First-principles data

trigonal LaYO3 (P3m1, No. 156); rev-vdW-DF2; volume of the conventional unit cell 74.64 Å³; number of formula units Z 1
kesterite Cu2ZnSnS4; MACE-MPA-0 (machine-learned potential); volume of the conventional unit cell 326.3 Å³; number of atoms in the cell 16; volume per atom 20.39 Å³
Pb2SnS2Te (Immm); LDA; volume of the conventional unit cell 316.9 Å³; number of atoms in the cell 12; volume per atom 26.41 Å³
rock salt NbC; r²SCAN; volume of the conventional unit cell (8 atoms) 89.99 Å³